Calculated properties

HfSe in P4/nmm by r2SCAN+D4 → current spin polarisation (positive for majority spin) 0.00 %, square root of the Fermi-surface average of v_F² 3.79 10⁵ m/s, ωp (E ∥ a) 3.28 eV, ħω_p,b 3.28 eV, c-axis plasma frequency 1.93 eV, smallest unscreened plasma frequency for any polarisation direction 1.93 eV